DFT results

## P-Cu<sub>2</sub>WS<sub>4</sub>, biaxially strained by +3% in the (001) plane
PBE+D3(BJ) results
static ε<sub>r</sub>: 6.6

## PbSb2O6-type SrSb<sub>2</sub>O<sub>6</sub> (P-31m, #162), under biaxial strain of +3% in the (0001) plane, other dimensions fixed
PBE results
static ε<sub>r</sub>: 10.9

## ScInO3 (R3c), on the lattice of InGaO3
PBEsol results
static ε<sub>r</sub>: 13.2

## tetragonal LiGaS<sub>2</sub> (I-42d, #122)
PBEsol results
static ε<sub>r</sub>: 7.8

## tetragonal KNaAl<sub>2</sub>Se<sub>4</sub> (I422, #97)
r2SCAN+rVV10 results
static ε<sub>r</sub>: 14.8

## orthorhombic Na<sub>2</sub>PtO<sub>2</sub> (Immm, #71), +1.5% strain along [001], no Poisson relaxation
r2SCAN results
static ε<sub>r</sub>: 8.4

## lithium sodalite (Li<sub>4</sub>Al<sub>3</sub>Si<sub>3</sub>O<sub>12</sub>Cl)
r2SCAN+rVV10 results
static ε<sub>r</sub>: 5.0

## Si2GeN4 (P1), +1% uniaxial strain along [010]
PBEsol results
static ε<sub>r</sub>: 8.7

## tetragonal ScRu<sub>2</sub>NbTe<sub>2</sub> (P-4m2, #115)
r2SCAN results
static ε<sub>r</sub>: 28.5

## CsCl-type RbCl
PBEsol results
static ε<sub>r</sub>: 7.7
experiment: RbCl (Fm-3m): static permittivity 4.91 (298 K, at 5 kHz)

## rhombohedral KLaS<sub>2</sub> (R-3m, #166)
r2SCAN+rVV10 results
static ε<sub>r</sub>: 11.6

## pyrite-type CdSe<sub>2</sub>
r2SCAN+rVV10 results
static ε<sub>r</sub>: 15.5

## hexagonal Dy<sub>3</sub>CuGeSe<sub>7</sub> (P6<sub>3</sub>, #173)
r2SCAN results
static ε<sub>r</sub>: 16.4

## otavite (CdCO<sub>3</sub>) (R-3c, #167)
PBE results
static ε<sub>r</sub>: 10.2

## orthorhombic KAlF<sub>4</sub> (Cmcm, #63)
r2SCAN+rVV10 results
static ε<sub>r</sub>: 4.8

## hexagonal GaN, biaxially strained by +1.6% in the (11-20) plane
PBEsol results
static ε<sub>r</sub>: 10.9
experiment: unstrained GaN (P63mc): static permittivity 9 (300 K)

## Ba2BiSbO6 (R-3)
r2SCAN results
static ε<sub>r</sub>: 30.7

## tetragonal Rb<sub>2</sub>SrHfO<sub>4</sub> (I-4, #82)
r2SCAN results
static ε<sub>r</sub>: 9.5

## tetragonal RaPb<sub>2</sub>F<sub>6</sub> (I4/mmm, #139)
r2SCAN+rVV10 results
static ε<sub>r</sub>: 30.5

## rhombohedral MgZnO<sub>2</sub> (R-3m, #166), uniaxial strain ∥ [0001]: +1.5%
PBE results
static ε<sub>r</sub>: 19.2

## cubic Rb<sub>2</sub>LiScF<sub>6</sub> (Fm-3m, #225)
r2SCAN results
static ε<sub>r</sub>: 8.9

## orthorhombic ZrGeO<sub>4</sub> (Cmmm, #65)
PBEsol results
static ε<sub>r</sub>: 24.2

## sulvanite Cu3NbTe4 (P-43m)
r2SCAN+rVV10 results
static ε<sub>r</sub>: 9.8

## monoclinic NaLi<sub>2</sub>Rh<sub>3</sub>O<sub>6</sub> (C2/m, #12)
PBE results
static ε<sub>r</sub>: 34.6